Computed values

Hf4Ta2Al3C3 in C2/c, neutral Al-on-Ta antisite, 24-atom cell, from the pure elements | DFT-HSE06 (remark: doubtful: it includes the strain energy of another functional's geometry) | defect formation energy 2.10 eV
Pd6Au5Al in Immm, neutral Au vacancy (V(Au)) (site 2 of 3), 24-atom cell, from the pure elements | PET-MAD-S 1.6 (machine-learned potential) (remark: doubtful: it relaxed to a cell whose proportions differ from the given one's by over 8%) | defect formation energy 1.49 eV
Ag2MgSiTe4 in I-42m, neutral Si vacancy (V(Si)), Si-rich | r2SCAN+rVV10 | defect formation energy 2.55 eV
BaSrPt8B2 in P6/mmm, neutral Pt vacancy (V(Pt)) (13-fold site), 36-atom cell, from the pure elements | SevenNet-0 (machine-learned potential) | defect formation energy 1.37 eV
Ti5TaC5 in P-1, neutral O interstitial, 33-atom cell, from the pure elements | DFT-PBEsol | defect formation energy -5.59 eV
YSc4InN6 in P-3m1, neutral N vacancy (V(N)) (next to 6 Sc), 36-atom cell, from the pure elements | r2SCAN+D3(BJ)-ATM | defect formation energy 3.89 eV
Ti3WMo2B4 in Amm2, neutral Mo antisite on the Ti site (Mo(Ti)) (12-fold site), 30-atom cell, from the pure elements | DFT-r2SCAN | defect formation energy 0.58 eV
Mg14GaSn in P-6m2, neutral Ga-on-Mg antisite (next to 2 Ga and 10 Mg), 32-atom cell, from the pure elements | DFT-PBEsol | defect formation energy -0.19 eV
Ba3Ta4O12 in Im-3m, neutral Ba vacancy (V(Ba)), Ba-rich | DFT-r2SCAN | defect formation energy 2.75 eV
Ge3SbTe6 in P21/m, neutral Sb vacancy (V(Sb)), Sb-rich | r2SCAN+rVV10 | defect formation energy 0.87 eV
In2Ga2AsSb3 in Amm2, neutral Ga vacancy (V(Ga)) (next to 2 As and 2 Sb), 32-atom cell, from the pure elements | DFT (LDA) (remark: doubtful: it includes the strain energy of another functional's geometry) | defect formation energy 2.39 eV
Hf3TiO8 in P-1, neutral Hf vacancy, site 2i at 0.22 0.29 0.48, Hf-rich | DFT-r2SCAN | defect formation energy 15.03 eV
K4Ta3BiO12 in Im-3m, neutral interstitial O (O(i)), 40-atom cell, from the pure elements | DFT-r2SCAN | defect formation energy 2.53 eV
LaCuOSe in P4/nmm, neutral La vacancy, La-rich | DFT-r2SCAN | defect formation energy 8.41 eV
VOs in Pm-3m, neutral vanadium vacancy (Vac(V)), 32-atom cell, Os-rich | MACE-MPA-0 (machine-learned potential) | defect formation energy 0.65 eV
Ba2In2O5 in C2/c, neutral Ba vacancy (site 2 of 2), 36-atom cell, from the pure elements | PET-OMat-S (machine-learned potential) | defect formation energy 7.74 eV
CuGaSn3O8 in Cm, neutral Sn vacancy (V(Sn)) (site 2 of 2), 26-atom cell, from the pure elements | DFT-PBEsol | defect formation energy 6.60 eV
ordered W0.25Mo0.75 in R-3m, neutral Mo vacancy (V(Mo)), Mo-rich | DFT-r2SCAN | defect formation energy 3.28 eV
Sc2SiS in Cmcm, neutral S vacancy, S-rich | DFT-r2SCAN | defect formation energy 4.55 eV
Ba6AgN in R-3, neutral N vacancy (V(N)), 32-atom cell, from the pure elements | DFT-HSE06 (remark: doubtful: it includes the strain energy of another functional's geometry) | defect formation energy 1.33 eV
Ti3Al3Si2C4 in P-3m1, neutral Ti antisite on the Al site (Ti(Al)) (6-fold site), 48-atom cell, from the pure elements | MACE-MPA-0 (machine-learned potential) | defect formation energy -2.14 eV
Fe2Si in P-3m1, neutral Si vacancy (V(Si)), Si-rich | DFT-r2SCAN (remark: ends as Fe on Si's site beside a vacancy of Fe) | defect formation energy 2.16 eV
Sr2Au3Ga5 in Ibam, neutral Sr vacancy, Sr-rich | DFT-r2SCAN | defect formation energy 3.54 eV
Rb2CdO2 in Pbcn, neutral O vacancy (V(O)), O-rich | DFT-r2SCAN | defect formation energy 3.45 eV